First-principles data

r2SCAN gives the 119Sn Mössbauer spectrum of AuCrSnS3 (Cmcm) an isomer shift against CaSnO3 or SnO2 (Sn) of 2.81 mm/s, a quadrupole splitting (Sn) of 1.20 mm/s, a field gradient Vzz (Sn) of -13.7 ×10²¹ V/m² and a field gradient's asymmetry (Sn) of 0.57.